Computed values

According to r²SCAN+rVV10, La$_{4}$CoCl$_{5}$ (C2/m) has an elastic tensor component C$_{11}$ of 81.6 GPa, an elastic tensor component C$_{12}$ of 22.4 GPa, an elastic tensor component C$_{13}$ of 16.3 GPa, an elastic tensor component C$_{22}$ of 86.2 GPa, an elastic tensor component C$_{23}$ of 33.2 GPa and an elastic tensor component C$_{33}$ of 39.1 GPa.